Task: estimate the r2SCAN+U result for MnSb2O6Te (C2/c, #15).
Answer: convex hull distance ΔE_hull 194 meV atom⁻¹, density 5.80 g/cm³ and SOC-corrected formation energy -1.405 eV per atom

Q: What does r2SCAN with HSE06 band edges give for a vacant indium site (VIn) in AgIn(SO4)2 (C2/m, #12) (remark: further charges may be stable)?
A: The unpaired electron count at charge -2 is 1 and the unpaired electron count at charge -3 is 0.00.

Task: estimate the r2SCAN with HSE06 band edges result for a tin substitutional on bismuth (Sn_Bi) in Ca2BiVO6 (Cmc21, #36) (optimal growth conditions for forming the defect).
Answer: defect formation energy with E_F halfway between the VBM and CBM 1.32 eV

Task: estimate the HSE06 + SOC result for positive charge carriers (holes) in YScN2 (P4/mmm, #123).
Answer: peak thermoelectric power factor per relaxation time at 300 K 9.9 ×10¹⁰ W/(m K² s), peak thermoelectric power factor per relaxation time at 600 K 32 ×10¹⁰ W/(m K² s) and peak thermoelectric power factor per relaxation time at 900 K 70 ×10¹⁰ W/(m K² s)

Q: What does HSE06 give for the hydrogen-vacancy pair (H_i–Va_Si) in zircon-type hafnium(IV) silicate (remark: the host may rearrange around v_Si–H_i(0))?
A: The magnetic moment (q = 0) is 1 μB.

Task: estimate the r2SCAN result for CsBiSiO4 (P21/m, #11).
Answer: formation enthalpy -2.20 eV per atom

Task: estimate the r2SCAN result for CsRbGe2F6 (Pm, #6).
Answer: lowest zone-center optical phonon frequency (negative if imaginary) 39.61 1/cm

Task: estimate the r2SCAN result for CePmS3 (Pnma, #62) (remark: 4f levels left out).
Answer: convex hull distance ΔE_hull 0.0 meV atom⁻¹, density 5.30 g/cm³ and net magnetic moment excluding Pm 4f moments 0.00 μB per formula unit